Computed values

NiBiO$_{4}$ (No. 109)
functional: r2SCAN
conventional cell volume: 279.9 Å³
number of formula units Z: 4

Al$_{6}$PSb$_{5}$ (No. 25)
functional: PET-OMat-S (machine-learned potential)
conventional cell volume (Z = 1): 341.1 Å³

CaPdGa$_{6}$ (No. 123)
functional: MACE-MPA-0 (machine-learned potential)
conventional cell volume (8 atoms): 157.7 Å³
volume per atom: 19.71 Å³

YAsP$_{4}$ (No. 11)
functional: r2SCAN
conventional cell volume: 253.4 Å³
number of formula units Z: 2
volume per atom: 21.12 Å³

B19 MoRh (Pmma)
functional: vdW-DF3-opt1
conventional cell volume (Z = 2): 57.59 Å³
volume per atom: 14.40 Å³

Ge$_{2}$AlTaO$_{6}$ (No. 123)
functional: PBEsol
conventional cell volume: 114.5 Å³
number of formula units Z: 1

Al$_{2}$AsSb (No. 115)
functional: PBEsol
conventional cell volume: 104.0 Å³
number of formula units Z: 1

CsGeI$_{2}$Br (No. 47)
functional: PBEsol
conventional cell volume (5 atoms): 188.0 Å³